Calculated properties

When PbTl₂Cl₈ [C2/m] is calculated with r²SCAN+rVV10, the m_e* is 0.67 m0.

We ran r²SCAN+rVV10 on AlBaSbS₄ [P2₁/m] and found that its m_e* is 1.10 m0.

We ran r²SCAN+rVV10 on Er₂HoCs₃S₆ [C2/m] and found that its m_e* is 0.46 m0.

We ran DFT-r2SCAN on K2NiF4-type Ca2GeO4 [I4/mmm] and found that its m_e* is 0.46 m0.

When SrTa2O6 [C2/m] (+1% biaxial strain in the (100) plane) is calculated with DFT-PBEsol, the m_e* is 1.11 m0.

When montroydite (mercuric oxide) (uniaxially strained by +1.5% along [100], zero transverse strain) is calculated with rev-vdW-DF2, the m_e* is 1.30 m0.

When CrMgCs₂H₆ [P3̄m1] is calculated with SCAN+rVV10, the m_e* is 1.62 m0.

When Cu₂ScYO₄ [P3̄m1] is calculated with DFT-PBEsol, the m_e* is 0.87 m0.

We ran DFT-r2SCAN on Nd₂MoO₁₀Se₂ [P1̄] and found that its m_e* is 8.00 m0.

We ran DFT-r2SCAN on SrCs₂ClI₃ [Immm] and found that its m_e* is 0.36 m0.

We ran r²SCAN+rVV10 on C₂₂Br₁₄ [C2/m] and found that its m_e* is 1.09 m0.

We ran DFT-r2SCAN on Li₆Te₂S [I4/mmm] and found that its m_e* is 0.40 m0.

We ran DFT-PBEsol on Cs2PdS2 [Immm] (on the lattice of Cs2PdSe2) (remark: doubtful) and found that its m_e* is 1.21 m0.

We ran r²SCAN+U on Tl2CrF6 [P-3m1] and found that its m_e* is 48.00 m0.

When Cs4H4SeS3 [Cm] is calculated with DFT-r2SCAN, the m_e* is 0.41 m0.

We ran r²SCAN+rVV10 on K3TlPu2S6 [C2/m] and found that its m_e* is 13.00 m0.

When Pb₅S₂SeTe₂ [I4mm] is calculated with DFT-r2SCAN, the m_e* is 0.98 m0.

We ran MS2 on Ca2AgGaSe4 [I-42m] and found that its m_e* is 0.22 m0.

When SnPbCd₂Cs₄ [Amm2] is calculated with DFT-r2SCAN, the m_e* is 0.56 m0.

When BeNaKF₄ [P2₁/m] is calculated with DFT-r2SCAN, the m_e* is 0.59 m0.

We ran GLLB-SC on In₂Ge₂O₇ (indium germanate) [Fd3̄m] and found that its m_e* is 0.26 m0.

When CdAg₃KC₆N₆ [P312] is calculated with DFT-r2SCAN (remark: doubtful: it relaxed to a cell whose proportions differ from the given one's by over 8%), the m_e* is 0.57 m0.

When Ho₃PmLi₄Se₈ [R3̄m] is calculated with DFT-r2SCAN, the m_e* is 0.49 m0.

We ran TASK on Ga₂Mg₃O₆ [R3m] and found that its m_e* is 0.36 m0.